{"compound": "BeZnSi2O6", "space_group": "#5", "method": "DFT (r2SCAN)", "net magnetic moment [μB/formula unit]": 0.00}
{"compound": "PtLa2O2", "space_group": "#164", "method": "hybrid DFT (HSE06)", "magnetic moment [μB/formula unit]": 0.00}
{"compound": "Sr3PtC2", "space_group": "R-3m", "method": "DFT (r2SCAN)", "magnetic moment [μB/formula unit]": 0.00}
{"compound": "MnNi5", "space_group": "Amm2", "method": "DFT (LDA)", "total spin moment [μB/formula unit]": 5.66}
{"compound": "SiTe", "space_group": "R3m", "method": "HSE06+D3", "magnetic moment [μB per formula unit]": 0.00}
{"compound": "HfNa2F6", "space_group": "#14", "method": "DFT (r2SCAN)", "magnetic moment [μB per formula unit]": 0.00}
{"compound": "Cs4AsI", "space_group": "#31", "method": "r²SCAN+rVV10", "total magnetic moment per formula unit [Bohr magnetons]": 0.00}
{"compound": "CoBaS2O8", "space_group": "#148", "method": "DFT (r2SCAN)", "total magnetic moment per formula unit [Bohr magnetons]": 3.0}
{"compound": "AlSbO4", "space_group": "#109", "method": "DFT (r2SCAN)", "total spin moment [μB/formula unit]": 0.00}
{"compound": "Ga3Al7Se15", "space_group": "Cc", "method": "DFT (r2SCAN)", "net moment [μB/formula unit]": 0.00}
{"compound": "LaNaS2", "space_group": "#166", "method": "DFT (r2SCAN)", "net moment [μB/formula unit]": 0.00}
{"compound": "V2TiO7", "space_group": "#205", "method": "DFT (r2SCAN)", "total spin moment per formula unit [μB]": 0.00}
{"compound": "ZnAsO2Cl", "space_group": "P4mm", "method": "r²SCAN+D4", "total magnetization [μB per formula unit]": 0.00}
{"compound": "CoZr4As", "space_group": "#124", "method": "DFT (PBE)", "net magnetic moment [μB per formula unit]": 0.00}
{"compound": "CaC2", "space_group": "#139", "method": "DFT (r2SCAN)", "net moment per formula unit [μB]": 0.00}
{"compound": "Ir4VSc3", "space_group": "#166", "method": "rev-vdW-DF2", "remark": "another spin order may be lower", "total spin moment [μB/formula unit]": 1.86}
{"compound": "ReNiAsO7", "space_group": "#147", "method": "r²SCAN+U+rVV10", "total spin moment [μB per formula unit]": 0.00}
{"compound": "cadmium thiogallate (Ga2CdS4)", "method": "r²SCAN+rVV10", "magnetic moment [μB/formula unit]": 0.00}
{"compound": "Zn3AsTe2", "space_group": "#186", "method": "r²SCAN+rVV10", "net magnetic moment [μB/formula unit]": 0.00}
{"compound": "MgSc2C", "space_group": "#166", "method": "DFT (r2SCAN)", "net moment per formula unit [μB]": 0.00}
{"compound": "CoAu5In2", "space_group": "Pm", "method": "hybrid DFT (HSE06)", "remark": "another spin order may be lower", "total spin moment per formula unit [μB]": 1.95}
{"compound": "NiMgAs", "space_group": "#216", "method": "DFT (r2SCAN)", "magnetic moment [μB/formula unit]": 0.00}
{"compound": "Zr2FeIn", "space_group": "P4/mmm", "method": "DFT (LDA)", "magnetic moment per formula unit [μB]": 0.52}
{"compound": "Hf11GaN12", "space_group": "#38", "method": "DFT (r2SCAN)", "magnetic moment per formula unit [μB]": 0.00}
{"compound": "Zr3N4", "space_group": "#63", "method": "DFT (r2SCAN)", "total spin moment per formula unit [μB]": 0.00}
{"compound": "Eu2NiGa12", "space_group": "P4/nbm", "method": "PBE+U", "remark": "another spin order may be lower", "net moment [μB/formula unit]": 14.14}
{"compound": "Mn2BiAgO6", "space_group": "#65", "method": "DFT (r2SCAN)", "remark": "another spin order may be lower", "net moment per formula unit [μB]": 6.0}
{"compound": "Cr4Se3S", "space_group": "P2", "method": "DFT (r2SCAN)", "net magnetic moment [μB/formula unit]": 0.00}
{"compound": "CaCrO4", "space_group": "I41/amd", "method": "DFT (r2SCAN)", "magnetic moment [μB per formula unit]": 0.00}
{"compound": "SnInZr", "space_group": "#63", "method": "DFT (r2SCAN)", "magnetic moment [μB per formula unit]": 0.00}
{"compound": "HoBa2Cl7", "space_group": "#14", "method": "DFT (r2SCAN)", "remark": "4f moments left out", "net moment [μB/formula unit]": 0.00}
{"compound": "Nb2Hf3N6", "space_group": "#123", "method": "DFT (r2SCAN)", "total magnetic moment per formula unit [Bohr magnetons]": 0.00}